We ran r²SCAN + SOC on conduction electrons in Sr3Al2MoO9 (P-3m1) and found that its S (900 K, doping 1e+18 cm⁻³) is -821 μV K⁻¹, its S (900 K, doping 1e+19 cm⁻³) is -624 μV K⁻¹, its S (900 K, doping 1e+20 cm⁻³) is -426 μV K⁻¹ and its S (900 K, doping 1e+21 cm⁻³) is -228 μV K⁻¹.
We ran HSE06 + SOC on conduction electrons in Rb2CO3 (rubidium carbonate) (P2_1/c) and found that its S (900 K, doping 1e+18 cm⁻³) is -563 μV K⁻¹, its S (900 K, doping 1e+19 cm⁻³) is -366 μV K⁻¹ and its S (900 K, doping 1e+20 cm⁻³) is -180 μV K⁻¹.
When holes in Ba2PtH6 (Cmce) is calculated with HSE06 + SOC, the S (900 K, doping 1e+18 cm⁻³) is 784 μV K⁻¹, the S (900 K, doping 1e+19 cm⁻³) is 586 μV K⁻¹, the S (900 K, doping 1e+20 cm⁻³) is 387 μV K⁻¹ and the S (900 K, doping 1e+21 cm⁻³) is 182 μV K⁻¹.
When positive charge carriers (holes) in Cu2In2SeS3 (C2) is calculated with r²SCAN + SOC (remark: The undoped crystal's own electrons and holes change the coefficient by 10 μV/K or more up to 10¹⁹ per cm³ at 600 K and up to 10²⁰ at 900 K, and the second set's often at heavier doping and lower temperature too. Those values, of which some even have their sign reversed, hang on the gap, and on giving electrons and holes the same relaxation time. r2SCAN usually makes a gap too narrow. HSE06 gives these bands a gap of 1.09 eV), the S (900 K, doping 1e+18 cm⁻³) is -110 μV K⁻¹, the S (900 K, doping 1e+19 cm⁻³) is 14 μV K⁻¹, the S (900 K, doping 1e+20 cm⁻³) is 331 μV K⁻¹ and the S (900 K, doping 1e+21 cm⁻³) is 174 μV K⁻¹.